Computed values

Hf₂Se (dihafnium selenide) [P6₃/mmc] by r2SCAN → heat of formation -0.93 eV atom⁻¹
Au1 I1 Te2 [Pmma] by r²SCAN+rVV10 → heat of formation -0.07 eV atom⁻¹
Ba2Cd2I [P-6m2] by r2SCAN → heat of formation -0.90 eV atom⁻¹
Cu1 Sc1 Sn1 [F4̄3m] by PET-MAD-S 1.6 (machine-learned potential) → heat of formation -0.59 eV atom⁻¹
Fe1 La3 O1 [Pm3̄m] by r2SCAN → heat of formation -1.01 eV atom⁻¹
Be3 Ru2 [P4/mbm] by r2SCAN → heat of formation -0.42 eV atom⁻¹
F7 Hf1 In1 [Amm2] by HSE06 → heat of formation -3.33 eV atom⁻¹
Bi1 Li1 Se2 [R3̄m] by r²SCAN+rVV10 → heat of formation -0.83 eV atom⁻¹
F4 O1 Rb2 Tc1 [Cmcm] by r2SCAN → heat of formation -2.61 eV atom⁻¹
La2 Mg1 Sn2 [P4/mbm] by r2SCAN → heat of formation -0.80 eV atom⁻¹
Ba2CaF6 [P-3m1] by r2SCAN → heat of formation -4.16 eV atom⁻¹
Cl1 Ge1 Sb1 [Pnnm] by r²SCAN+D4 → heat of formation -0.43 eV atom⁻¹
Cd1 Ge1 I4 [Pm] by vdW-DF-C09 (remark: doubtful: it includes the strain energy of another functional's geometry) → heat of formation -0.89 eV atom⁻¹
Hg1 Ni3 Rb1 S2 [R3̄m] by r2SCAN → heat of formation -0.53 eV atom⁻¹
Mo1 N2 Ta1 [P6̄m2] by LDA → heat of formation -1.12 eV atom⁻¹
Bi2MgTiO6 [Cm] by vdW-DF3-opt2 → heat of formation -2.25 eV atom⁻¹
C1 Si1 Ti1 [Cmmm] by PET-MAD-S 1.6 (machine-learned potential) → heat of formation -0.10 eV atom⁻¹
Cu1 Pd1 Sb1 Sn1 [P3m1] by PBE → heat of formation -0.17 eV atom⁻¹
Ba1 P4 S1 [P2₁/m] by r2SCAN → heat of formation -0.64 eV atom⁻¹
Co1 H2 La2 [I4/mmm] by PBE → heat of formation -0.28 eV atom⁻¹
Pt2 Sb1 Te1 [R3m] by r²SCAN+rVV10 → heat of formation -0.32 eV atom⁻¹
H1 S1 Y1 [P6₃/mmc] by PBE → heat of formation -1.55 eV atom⁻¹
ZrRu2Si2 [I4/mmm] by r2SCAN → heat of formation -0.84 eV atom⁻¹
AlAsO4 [I-4] by r2SCAN → heat of formation -2.16 eV atom⁻¹; vs observed: AlAsO4 (P3121): formation enthalpy = -1431.1 kJ/mol (298.15 K)